Computed values

Q: What does DFT-HSE06 give for GaLi₂O₄Sc [I-4]?
A: The volume is 11.6 Å³ per atom.

Task: estimate the DFT-r2SCAN result for Ga₅LaPd₂ [Immm].
Answer: resistivity times mean free path along worst axis 20.5 ×10⁻¹⁶ Ω m²

Task: estimate the r2SCAN+rVV10 with HSE06 band edges result for the CaAg(001)/hexagonal Si₃N₄(10-10) interface (remark: this method failed a lab check: a barrier's change between two metals on one substrate).
Answer: electron barrier 3.67 eV and hole barrier 2.12 eV

Q: What does DFT-PBEsol give for PNO [I212121]?
A: The volume is 12.6 Å³ per atom.

Q: What does DFT-r2SCAN give for AuLaSi [Immm]?
A: The electrons per atom (filled shells, Si 3p) is 3.1 and the band centre from the Fermi level (filled shells, Si 3p) is -2.82 eV.

Q: What does DFT-r2SCAN give for CuSc₂Ti [P4/mmm] (remark: metallic, and in good metals electrons carry most of the heat)?
A: The bulk over shear modulus is 2.46, the longitudinal sound speed is 5.18 km/s, the transverse sound speed is 2.66 km/s, the mean sound speed is 2.98 km/s, the Debye temperature is 331 K and the minimum lattice thermal conductivity is 0.82 W/(m K).

Q: What does DFT-r2SCAN give for BaLa2FeN4 [Cmcm]?
A: The elastic constant (C11) is 188 GPa, the elastic constant (C12) is 54.5 GPa, the elastic constant (C13) is 55.5 GPa, the elastic constant (C22) is 147 GPa, the elastic constant (C23) is 69.6 GPa and the elastic constant (C33) is 205 GPa.

Q: What does DFT-HSE06 give for K₂O₄U [I4/mmm]?
A: The calculated band gap is 3.92 eV.

Task: estimate the DFT-HSE06 result for ordered Mg₀.₂₅Cd₀.₂₅Zn₀.₅Te [Cm] (carriers: both).
Answer: least vertical distance from the holes' band to the next, near its edge, in HSE06 0.05 eV and greater of the two carriers' density-of-states masses in HSE06 0.53 mₑ

Q: What does r2SCAN+rVV10 with HSE06 band edges give for Pnma GeS(001) on F-43m TiNiSn(110)?
A: The valence offset (film less substrate) is -0.131 eV and the conduction offset (film less substrate) is 0.962 eV.

Q: What does rSCAN give for AsC₂Hf₄In [P-6m2] (remark: doubtful: it includes the strain energy of another functional's geometry)?
A: The formation energy is -1.01 eV per atom.

Q: What does DFT-r2SCAN give for CuNiPdSn₂ [P3m1]?
A: The density is 8.976 g/cm³, the mean distance to the nearest neighbour is 2.582 Å, the lattice constant a is 4.301 Å, the lattice constant c is 5.383 Å and the mean distance from the Cu site to its 11 nearest neighbours is 2.873 Å.

Task: estimate the GFN1-xTB (tight binding) result for Pt7Sn [Fm-3m].
Answer: bulk modulus 205 GPa

Q: What does r2SCAN+rVV10 give for C₂₀H₁₃ClO₃ [P-1]?
A: The energy above hull is 232 meV/atom, the cohesive energy is 5.38 eV/atom and the density is 1.50 g/cm³.

Task: estimate the r2SCAN+rVV10 result for Ba₃OP₃Ta [Pnma].
Answer: formation energy -1.71 eV per atom

Q: What does AM05 give for AuInNi₈Sn₂ [P3m1] (8 GPa)?
A: The density of states within about 0.4 eV of the Fermi level is 0.866 states/eV per atom.

Q: What does DFT-r2SCAN give for the Te 3d core level of Bi₂SbTe₃ [P-3m1] (reference: NiTe2, in space group 164)?
A: The binding energy from the Fermi level is 572.86 eV, the binding energy shift is 0.24 eV, the initial state part of the shift is -0.17 eV and the screening part of the shift is 0.41 eV.

Q: What does DFT-PBEsol give for VWP2 [Imm2]?
A: The resistivity at 300 K is 20.4 μΩ cm.

Q: What does DFT-r2SCAN give for Ra3GaN3 [Pnma]?
A: The density is 7.46 g/cm³, the energy above competing phases is 42 meV/atom and the cohesive energy is 3.57 eV/atom.

Q: What does r2SCAN+U shifted to the HSE06 gap give for F₈MgMn₃ [Pm-3m]?
A: The refractive index at long wavelengths is 1.52, the electronic permittivity is 2.30, the refractive index at 589 nm is 1.53, the Abbe number is 81, the onset of direct absorption at 1 per μm is 6.74 eV and the calculated onset above band gap is 1.26 eV.

Task: estimate the r2SCAN + spin-orbit coupling result for electrons in Au₄P₁₀Sn [R3m] (remark: The undoped crystal's own electrons and holes change the coefficient by 10 μV/K or more up to 10²⁰ per cm³ at 300 K, up to 10²⁰ at 600 K and up to 10²⁰ at 900 K, and the second set's often at heavier doping and lower temperature too. Those values hang on the overlap, and on giving electrons and holes the same relaxation time. r2SCAN can close a real gap. HSE06 gives these bands no gap).
Answer: Seebeck coefficient at 600 K (doping 1e+18 per cm³) -6 μV/K, Seebeck coefficient at 600 K (doping 1e+19 per cm³) -7 μV/K, Seebeck coefficient at 600 K (doping 1e+20 per cm³) -23 μV/K and Seebeck coefficient at 600 K (doping 1e+21 per cm³) -42 μV/K

Task: estimate the DFT-r2SCAN result for Ag3Sn2Si3P6 [I-43m].
Answer: mean Bader basin volume (Ag) 19.3 Å³, mean Bader basin volume (Sn) 22.2 Å³, mean Bader basin volume (Si) 8.9 Å³ and mean Bader basin volume (P) 25.5 Å³

Task: estimate the r2SCAN+U+rVV10 result for CoPa6Br15 [Im-3m].
Answer: energy above hull 112 meV/atom, density 6.07 g/cm³ and formation energy with spin-orbit coupling -1.373 eV/atom

Task: estimate the r2SCAN+rVV10 result for Cl₆PaSn [R-3].
Answer: energy above hull 40 meV/atom, cohesive energy 4.13 eV/atom, density 3.94 g/cm³ and formation energy with spin-orbit coupling -1.845 eV/atom